Calculations on the barium gold silver germanide BaAuAgGe2 (#119) with LAK yield a unit-cell volume (Z = 2) of 244.0 Å³.

With PET-OMat-S (machine-learned potential), we obtain for the manganese cobalt boride MnCoB2 (#26) a cell volume V of 64.32 Å³ and a number of atoms in the cell of 8.